Calculated properties

## Be22Tc [Fd-3m, No. 227]
r2SCAN meta-GGA results
average partial charge on technetium by Bader partitioning: -6.83 e

## Co3TaTi2 [P4/mmm, No. 123]
r2SCAN meta-GGA results
average partial charge on titanium by Bader partitioning: 1.33 e
average partial charge on tantalum by Bader partitioning: 0.81 e
average partial charge on cobalt by Bader partitioning: -1.16 e

## CdSrP2O7 [P21/c, No. 14]
r2SCAN meta-GGA results
average partial charge on strontium by Bader partitioning: 1.72 e
average partial charge on cadmium by Bader partitioning: 1.42 e
average partial charge on phosphorus by Bader partitioning: 3.87 e
average partial charge on oxygen by Bader partitioning: -1.55 e

## tau-phase Ni21Tm2B6
r2SCAN meta-GGA results
average partial charge on thulium by Bader partitioning: 1.50 e
average partial charge on nickel by Bader partitioning: -0.06 e
average partial charge on boron by Bader partitioning: -0.31 e

## C2H8CdCl2N4S2 [Pmn21, No. 31]
r2SCAN+rVV10 results
average partial charge on cadmium by Bader partitioning: 1.05 e
average partial charge on carbon by Bader partitioning: 1.06 e
average partial charge on nitrogen by Bader partitioning: -1.30 e
average partial charge on hydrogen by Bader partitioning: 0.47 e
average partial charge on sulfur by Bader partitioning: -0.16 e
average partial charge on chlorine by Bader partitioning: -0.71 e

## La2NiPdGe2 [P-6m2]
r2SCAN meta-GGA results
average partial charge on lanthanum by Bader partitioning: 1.57 e
average partial charge on nickel by Bader partitioning: -0.58 e
average partial charge on palladium by Bader partitioning: -0.92 e
average partial charge on germanium by Bader partitioning: -0.82 e

## Al2ZrSc4 [R-3m, No. 166]
r2SCAN meta-GGA results
average partial charge on scandium by Bader partitioning: 1.07 e
average partial charge on zirconium by Bader partitioning: 0.26 e
average partial charge on aluminum by Bader partitioning: -2.27 e

## CeNiP2O8 [P-3m1, No. 164]
r2SCAN+U results
average partial charge on cerium by Bader partitioning: 2.51 e
average partial charge on nickel by Bader partitioning: 1.49 e
average partial charge on phosphorus by Bader partitioning: 3.90 e
average partial charge on oxygen by Bader partitioning: -1.47 e

## Mn8Sr16O29 [P1, No. 1]
r2SCAN+U results
average partial charge on strontium by Bader partitioning: 1.58 e
average partial charge on manganese by Bader partitioning: 1.76 e
average partial charge on oxygen by Bader partitioning: -1.36 e

## C13H20ClGaN2O2 [P-1, No. 2]
r2SCAN+rVV10 results
average partial charge on nitrogen by Bader partitioning: -1.33 e
average partial charge on hydrogen by Bader partitioning: 0.04 e
average partial charge on gallium by Bader partitioning: 1.87 e
average partial charge on carbon by Bader partitioning: 0.24 e
average partial charge on oxygen by Bader partitioning: -1.25 e
average partial charge on chlorine by Bader partitioning: -0.67 e

## NaCaMn2(HPO4)2(PO4) [C2/c]
r2SCAN+U results
average partial charge on sodium by Bader partitioning: 0.90 e
average partial charge on calcium by Bader partitioning: 1.68 e
average partial charge on manganese by Bader partitioning: 1.60 e
average partial charge on hydrogen by Bader partitioning: 0.67 e
average partial charge on phosphorus by Bader partitioning: 3.87 e
average partial charge on oxygen by Bader partitioning: -1.56 e

## Au3Mg5Sr [Cmcm, No. 63]
r2SCAN meta-GGA results
average partial charge on strontium by Bader partitioning: 1.46 e
average partial charge on magnesium by Bader partitioning: 1.46 e
average partial charge on gold by Bader partitioning: -2.91 e